DFT results

Q: What does DFT-r2SCAN give for LuAgAs2 (P4/nmm)?
A: The total magnetic moment per atom is 0.00 μB per atom.

Q: What does r2SCAN, from the optical spectrum give for Heusler Pd2TiAl?
A: The Drude plasma energy ħω_p is 4.18 eV.

Q: What does DFT-PBEsol give for tetragonal Na2Au (No. 140)?
A: The room-temperature resistivity is 4.2 μΩ-cm.

Task: estimate the DFT-PBE result for hexagonal ZrBe2 (No. 191) (compare: mixture).
Answer: DFT-PBE atomic volume 13.61 Å^3/atom and GGA-PBE formation energy E_form -0.165 eV per atom

Task: estimate the HSEsol result for trigonal MgAl2Se4 (No. 156).
Answer: total magnetic moment per atom 0.00 μB per atom

Q: What does DFT-r2SCAN give for cubic Co12Pt3In (No. 229)?
A: The largest local moment is 2.02 Bohr magnetons, the magnetization is 1.38 T, the absolute spin polarisation at the Fermi level is 73 % and the energetic preference for ferromagnetism over the lowest-lying alternative ordering is 202.2 meV per magnetic atom.

Task: estimate the DFT-r2SCAN result for monoclinic ThB2P2O10 (No. 9).
Answer: ΔE_f -2.80 eV per atom

Q: What does DFT-PBE give for α-Zr (No. 194) (remark: without LO-TO splitting)?
A: The highest phonon wavenumber at q = 0 (without LO–TO splitting) is 152 1/cm.

Q: What does DFT-r2SCAN give for CePd2P2 (I4/mmm)?
A: The density ρ is 8.03 g/cc, the energy of cohesion is 4.85 eV per atom and the DOS at E_F is 0.37 per eV per atom.

Q: What does r2SCAN+rVV10 give for orthorhombic Au6Cd7F2 (No. 71)?
A: The cell volume per atom is 17.5 Å^3/atom.

Q: What does an independent-particle absorption spectrum (r2SCAN, shifted to HSE06's gap) give for B1 SrO?
A: The Δn(589 nm) is 0.000, the refractive index n (λ = 589 nm) is 1.86 and the calculated blueshift of the optical absorption onset from the electronic band gap is 0.10 eV.
In experiments on it, the refractive index is 1.87 (rock-salt, at 589 nm).

Q: What does DFT-PBEsol give for CsCl-type TiRu (biaxially strained by +0.5% in the (001) plane)?
A: The room-temperature resistivity is 5.3 μΩ-cm.

Task: estimate the DFT-r2SCAN result for trigonal Zr2OsCu2Al (No. 164).
Answer: density ρ 9.12 g/cc, energy above the convex hull of competing phases 99 meV per atom, energy of cohesion 5.52 eV per atom and DOS at E_F 0.73 per eV per atom

Task: estimate the optB88-vdW result for a nanosheet of 2H-WTe2 (No. 194) (thickness of 3 layers).
Answer: cleavage energy E_cl 0.38 J/m2

Q: What does DFT-r2SCAN give for Cu2ScF7 (I4/mmm)?
A: The total magnetic moment per atom is 0.00 μB per atom.

Task: estimate the r2SCAN linear response result for monoclinic La2Cu2O5 (No. 15).
Answer: linear-response magnon bandwidth W 414 meV, Weiss temperature from linear-response exchange parameters -286 K, magnon velocity from linear response 166.7 km s⁻¹ and T_N^MFA (linear response) 434 K

Task: estimate the DFT-r2SCAN result for CsAu3S2 (P-3m1).
Answer: density ρ 7.26 g/cc, energy above the convex hull of competing phases -35 meV per atom and energy of cohesion 3.38 eV per atom

Task: estimate the r2SCAN+U result for cubic NiCl2 (No. 227).
Answer: density ρ 3.53 g/cc
As measured, NiCl2 (R-3m) has a density of 3.55 g/cm³.

Task: estimate the DFT-PBE result for Ga2AsSb (Pmc21) (-1% uniaxial strain along [100]).
Answer: ΔE vs. the undeformed cell 0.779 meV per atom and stress along the uniaxial loading direction (positive for tension) -0.877 GPa

Task: estimate the DFT-r2SCAN result for orthorhombic VS2 (No. 72).
Answer: calculated direct gap E_g^dir 0.49 eV

Task: estimate the G0W0@r2SCAN result for Sr2LuNbO6 (P21/c).
Answer: minimum direct band gap E_g (G0W0 on r2SCAN) 5.42 eV and difference between the direct and fundamental band gaps (G0W0 from r2SCAN) 0.11 eV

Q: What does r2SCAN, of the electrons alone, at long wavelengths give for Na2ThTi3O9 (Pnma)?
A: The optical index n is 2.345 and the birefringence is 0.067.

Q: What does AIREBO (force field) give for a nanosheet of rhombohedral graphite (C) (No. 166) (thickness of 4 layers) (remark: doubtful: it includes the strain energy of another functional's geometry)?
A: The cleavage energy E_cl is 0.31 J/m2.

Q: What does GW (G0W0@LDA) give for rocksalt LiCl (No. 225)?
A: The calculated direct gap E_g,dir is 9.263 eV.
Experimentally, it has a band gap of 9.5 eV (rock-salt, approximate).

Task: estimate the DFT-PBEsol result for B2 PdCu (Pm-3m).
Answer: electron-phonon coupling constant λ 0.114 and 300 K electron mean free path 27.41 nm

Task: estimate the r2SCAN+rVV10 result for monoclinic NbWO2Br4 (No. 8).
Answer: ΔE_f -1.49 eV per atom

Task: estimate the r2SCAN+rVV10 result for Na2PdCl6 (P21/c).
Answer: ΔE for Cl2 release 1.20 eV per molecule and relative mass loss Δm/m_0 for the first Cl2 release step 19.4 %

Task: estimate the DFT-HSE06 result for rutile MgF2 (9 GPa).
Answer: calculated direct gap E_g,dir 9.959 eV
In the lab, MgF2 (P42/mnm) at ambient pressure shows a band gap of 12.2 eV.

Q: What does DFT-HSE06 give for orthorhombic RuP2 (No. 58) (using the RuAs2 cell parameters)?
A: The calculated direct gap E_g,dir is 1.570 eV.

Task: estimate the r2SCAN+rVV10 result for CaCd2As2 (P-3m1).
Answer: ΔE_f -0.74 eV per atom

Task: estimate the r2SCAN+rVV10 result for orthorhombic PbIn2Se4 (No. 66).
Answer: electron band mass 0.54 mₑ

Task: estimate the DFT-r2SCAN result for orthorhombic Ca2Pt2Zn (No. 65).
Answer: ΔE_f -0.81 eV per atom